Compound & Space group & System & Method & Remark & Result \\
\hline
Y2W3O12 & No. 2 & - & r2SCAN & - & mean sound velocity (Debye average) 2.47 km s⁻¹; fastest elastic wave speed in any crystal direction 5.29 km s⁻¹; minimum sound velocity over all directions 1.67 km s⁻¹; acoustic impedance Z (polycrystal) 27.5 MRayl; minimum lattice thermal conductivity at 300 K (Cahill model) 0.79 W m-1 K-1 \\
GaAlSb2 & No. 122 & - & r2SCAN+rVV10 & - & mean αL (1000 K) 6.2 ×10⁻⁶ K⁻¹; mean αL (1300 K) 6.2 ×10⁻⁶ K⁻¹ \\
calcite-type InBO3 & No. 167 & Vac(O) center & DD-RSH-CAM & - & (2+/0) level relative to the valence band maximum 4.17 eV; (2+/0) level's depth below the conduction band minimum 2.23 eV; (0/−) level relative to the valence band maximum 6.26 eV; (0/−) level's depth below the conduction band minimum 0.14 eV \\
CaPtIr2O6 & No. 65 & - & r2SCAN & the magnetic order is undecided & magnetic moment 0.12 Bohr magnetons per atom \\
Am2TiO4 & No. 139 & - & r2SCAN+U & - & magnetic moment 2.00 Bohr magnetons per atom \\
Ni15AlSi4 & No. 123 & - & r2SCAN & - & Ni–Si nearest-neighbor distance 2.42 Å; distance between nearest nickel atoms 2.44 Å; Ni–Al nearest-neighbor distance 2.46 Å \\
Fe6CoRh & P4/mmm & - & r2SCAN & - & C11 337 GPa; C12 106 GPa; C13 156 GPa; C33 286 GPa; C44 113 GPa; C66 68.0 GPa \\
CsCoO2 & Cmce & - & r2SCAN+U & - & average Bader volume per Cs atom 34.2 Å³; average Bader volume per Co atom 9.8 Å³; average Bader volume per O atom 16.7 Å³ \\